Computed values

monoclinic K₂NaBP₂ (C2/m, #12) | r²SCAN | electronic permittivity by r2SCAN: 4.14
triclinic Ta(TeO₃)₂Cl (P1̄, #2) | r²SCAN | electronic permittivity by r2SCAN: 4.58
rhombohedral CsLaS₂ (R3̄m, #166) | r²SCAN | electronic permittivity by r2SCAN: 4.44
orthorhombic KPbO(BO₃) (Pnma, #62) | r²SCAN | electronic permittivity by r2SCAN: 3.62
rhombohedral LiSnBr₃ (R3c, #161) | r²SCAN | electronic permittivity by r2SCAN: 4.36
Si2O3 (R-3c) | r²SCAN | electronic permittivity by r2SCAN: 2.63
tetragonal Hg₂InGa₃Te₈ (P4̄, #81) | r²SCAN | electronic permittivity by r2SCAN: 10.01
monoclinic LiCl₃ (C2/m, #12) | r²SCAN | electronic permittivity by r2SCAN: 4.46
cubic Cs₂KScBr₆ (Fm3̄m, #225) | r²SCAN | electronic permittivity by r2SCAN: 2.95
β-Li₃PO₄ | r²SCAN | electronic permittivity by r2SCAN: 2.44
coccinite (HgI₂) | r²SCAN | electronic permittivity by r2SCAN: 5.69
orthorhombic RbLiCu₂Br₄ (I222, #23) | r²SCAN | electronic permittivity by r2SCAN: 3.33
CaTeO3 (P21/c) | r²SCAN | electronic permittivity by r2SCAN: 3.43
cubic RbTaF₆ (Fm3̄m, #225) | r²SCAN | electronic permittivity by r2SCAN: 1.66
rhombohedral K₃ZnPH₂ (R3m, #160) | r²SCAN | electronic permittivity by r2SCAN: 4.36
monoclinic Bi₂InS₄Cl (C2/m, #12) | r²SCAN | electronic permittivity by r2SCAN: 9.41